Calculated properties

At the r2SCAN level, LaPtO₃ [#57] shows a vibrational free energy (50 K) of 55 meV/atom, a vibrational free energy (100 K) of 52 meV/atom, a vibrational free energy (200 K) of 39 meV/atom, a vibrational free energy (298 K) of 17 meV/atom, a vibrational free energy (600 K) of -87 meV/atom and a vibrational free energy (1000 K) of -282 meV/atom. According to r2SCAN+SOC, holes in K3VO3S [P21/m] (remark: The holes are so heavy that they may hop rather than move in bands, which the calculation assumes) has a Seebeck coefficient at 300 K (doping 1e+18 per cm³) of 764 μV/K, a Seebeck coefficient at 300 K (doping 1e+19 per cm³) of 565 μV/K, a Seebeck coefficient at 300 K (doping 1e+20 per cm³) of 366 μV/K and a Seebeck coefficient at 300 K (doping 1e+21 per cm³) of 165 μV/K. According to r2SCAN, Ti₄NbRu [#12] has a hydrostatic bulk modulus of 152 GPa. At the r2SCAN level, Cu3AsSe3S [Cm] (at 300 K) shows a lattice thermal conductivity (a) of 3.9 W/(m K), a lattice thermal conductivity (b) of 4.1 W/(m K) and a lattice thermal conductivity (c) of 3.8 W/(m K). According to r2SCAN, TiHf2CN2 [I4mm] has a density of 10.91 g/cm³, a mean distance to the nearest neighbour of 2.182 Å, a lattice constant a of 3.175 Å, a lattice constant c of 13.43 Å and a mean distance from the Hf site to its 6 nearest neighbours of 2.252 Å. At the r2SCAN level, AlV₃O₉ [#15] shows a bulk modulus of 50 GPa. According to HSE06, Ti2Ag3AuGa2 [P4mm] has a magnetic moment of 0.32 μB/atom. At the PBEsol level, Pd2SbTe3 [P-3m1] shows a density of states within about 0.4 eV of the Fermi level of 0.468 states/eV per atom. According to PBE0, As₂S₇ [#2] (in the P₂S₇ lattice) has a calculated smallest direct gap of 2.819 eV. At the r2SCAN level, an YNi₂Si(010) slab [#62] (Ni termination above YSi) shows a tensile surface stress averaged over directions of 0.9 N/m. At the r2SCAN level, Sr₂MgAg₇ [#115] shows a nearest neighbours (Ag–Ag) of 2.73 Å, a nearest neighbours (Mg–Ag) of 2.81 Å and a nearest neighbours (Sr–Ag) of 3.30 Å. At the r2SCAN level, hafnium substituting for silicon adjacent to carbon substituting for silicon in beta-silicon nitride shows a binding energy (positive if they attract) (C_Si(+1) + Hf_Si(0) → C_Si–Hf_Si(+1)) of 1.02 eV, a binding energy (positive if they attract) (C_Si(0) + Hf_Si(0) → C_Si–Hf_Si(0)) of 0.81 eV, a binding energy (positive if they attract) (C_Si(-1) + Hf_Si(0) → C_Si–Hf_Si(-1)) of 1.53 eV, a binding energy (positive if they attract) (C_Si(-2) + Hf_Si(0) → C_Si–Hf_Si(-2)) of 1.88 eV and a binding energy (positive if they attract) (C_Si(-2) + Hf_Si(-1) → C_Si–Hf_Si(-3)) of 1.96 eV. According to r2SCAN+U, Na₃Fe₂PdO₆ [#12] has a mean Bader charge (Na) of 0.86 e, a mean Bader charge (Fe) of 1.88 e, a mean Bader charge (Pd) of 1.16 e and a mean Bader charge (O) of -1.25 e. According to r2SCAN+rVV10 with HSE06 band edges, fcc Cu(111)/hexagonal MoSe₂(0001) (remark: this method failed a lab check: a barrier's change between two metals on one substrate) has an electron barrier of 0.485 eV and a hole barrier of 0.917 eV. According to PBEsol, Ag₅Sn [#38] has a calculated band gap of 0.00 eV. According to r2SCAN, Y₆PdAg₅ [#65] has a formation energy of -0.41 eV/atom. According to r2SCAN, TaMnCoAl [#216] has a distance to the next valence band of 0.00 eV. According to r2SCAN, Ca₃Mg₄Ga₄ [#71] has a colour CIELAB (L*) of 84, a colour CIELAB (a*) of -4, a colour CIELAB (b*) of 0.00 and a colour CIELAB (C*) of 4. According to r2SCAN, Ag3Zn2F7 [I4/mmm] (at 4 GPa) has a change in volume of -4.065 %. According to r2SCAN, RbKCdH4 [Cmcm] has a mean Bader basin volume (Rb) of 30.4 Å³, a mean Bader basin volume (K) of 24.0 Å³, a mean Bader basin volume (Cd) of 27.5 Å³ and a mean Bader basin volume (H) of 15.2 Å³. At the r2SCAN level, NaLi4TaO5 [C2/m] shows a hole mass (at 25° from [101]) of 1.4 m_e, a hole mass (along b) of 1.5 m_e and a hole mass (at 3° from [10−1]) of 12 m_e. At the r2SCAN+rVV10 level, CH₃EuO₇S [#76] shows an energy above hull of 43 meV/atom, a cohesive energy of 4.77 eV/atom and a density of 3.78 g/cm³. According to the study of a defect in HSE06 (with r2SCAN's lattice and size correction), niobium substituting for hafnium in ordered Hf₀.₇₅Zr₀.₂₅O₂ [#1] has a defect's acceptor level by HSE06, above the valence-band top of 4.24 eV, a defect's deepest level by HSE06, from the nearer band edge of 2.18 eV and a dopant donor level below the conduction-band bottom, by HSE06 of 2.18 eV. At the r2SCAN+SOC level, 3R-copper gallium oxide (remark: The undoped crystal's own electrons and holes change the coefficient by 10 μV/K or more up to 10¹⁸ per cm³ at 900 K, and the second set's often at heavier doping and lower temperature too. Those values hang on the gap, and on giving electrons and holes the same relaxation time. r2SCAN usually makes a gap too narrow. HSE06 gives these bands a gap of 2.43 eV) shows a undoped conductivity over relaxation time (a, 900 K) of 0.0069 ×10¹⁸ per Ω m s and a undoped conductivity over relaxation time (c, 900 K) of 0.0079 ×10¹⁸ per Ω m s.